Calculated properties

crystal & symmetry & case & functional & result \\
\hline
YMoN3 & C2/c & at 600 K & r²SCAN & cubic anharmonicity of the forces at classical thermal amplitudes as a percentage of the harmonic term 18; percentage contribution of four-phonon processes to the scattering of heat-carrying phonons 10; off-diagonal contribution to lattice thermal conductivity in percent 18 \\
YMn4B & P6/mmm & - & r²SCAN & E$_{f}$ -0.15 eV/atom \\
Rb$_{2}$XeF$_{8}$ & Imm2 & - & r²SCAN & NN Xe–F separation 2.01 angstrom; NN Rb–F separation 2.72 angstrom \\
CdInTeI & R3m & - & HSE & calculated direct band gap 1.77 eV; calculated band gap including spin-orbit coupling 1.22 eV \\